Sc2CrIrO8 (Cmmm), (001) facet, terminated by half a plane of CrO2 over ScO2 by r2SCAN meta-GGA → surface energy 0.91 J/m2
Sr4CoSbO8 (Cmmm), (201) facet by r2SCAN meta-GGA (remark: may be polar) → surface energy 1.04 J/m2
Mn2Cu3Ga (R-3m), (11-23) facet by r2SCAN meta-GGA → surface energy 1.72 J/m2
VCr2C2 (Cmcm), (130) surface, no spin by DFT (PBEsol) → surface energy 2.35 J/m2
Lu2NiB3C3Bi (R3), (01-18) facet, spin-restricted by r2SCAN meta-GGA → surface energy 1.35 J/m2
MgCoGe (P4/nmm), (100) facet, terminated by MgCoGe over MgCoGe by r2SCAN meta-GGA → surface energy 1.39 J/m2
MnCo5Ge3 (P63/mcm), (0001) facet by r2SCAN meta-GGA (remark: perhaps lowered by a distortion) → surface energy 1.24 J/m2
SrNdAlO4 (I4mm), (001) facet by r2SCAN+rVV10 (remark: may be polar) → surface energy 1.37 J/m2
In7GeIrO8 (F-43m), (110) facet, terminated by half a plane of In4O2 over O by r2SCAN meta-GGA → surface energy 0.76 J/m2
HgP2 (Pna21), (100) facet, terminated by Hg over P by r2SCAN meta-GGA → surface energy 0.38 J/m2
NaLiYScSeS3 (R3m), (0001) surface by r2SCAN meta-GGA → surface energy 0.38 J/m2
C6O3N6 (P21), (12-2) facet by r2SCAN+rVV10 → surface energy 0.16 J/m2
TaRu2In (Fm-3m), (110) facet, 8.9 Å slab by r2SCAN meta-GGA → surface energy 2.30 J/m2
ordered Mg0.75Zn1.25PtO4 (Cm), (201) facet by r2SCAN meta-GGA (remark: may be polar) → surface energy 1.71 J/m2
Nb5Sb4 (I4/m), (120) surface by DFT (PBEsol) → surface energy 1.11 J/m2
CsAl(NH2)4 (P4/n), (100) facet, terminated by H over NH by r2SCAN+rVV10 → surface energy 0.20 J/m2
FeSbTe (P21/c), (100) facet, terminated by Te over Fe by r2SCAN meta-GGA → surface energy 0.46 J/m2
ScRhGe (P-62m), (20-21) facet by r2SCAN meta-GGA → surface energy 1.69 J/m2
BaAu2Se2 (I41/amd), (001) facet, terminated by Se over half a plane of Ba and 2 Au by r2SCAN+rVV10 → surface energy 0.64 J/m2
La4Bi3 (I-43d), (110) facet, terminated by half a plane of La over Bi by r2SCAN+rVV10 → surface energy 1.05 J/m2
Fe3Co3Ni (R3m), (11-20) surface, 6.2 Å film by SevenNet-l3i5 (machine-learned potential) → surface energy 2.23 J/m2
Nb4GaC2 (P63/mmc), (10-11) facet by r2SCAN meta-GGA → surface energy 2.32 J/m2
SrAg2S2 (I41/amd), (103) facet by r2SCAN meta-GGA → surface energy 0.53 J/m2
NaSrPd6Si (F-43m), (331) facet by r2SCAN meta-GGA → surface energy 1.28 J/m2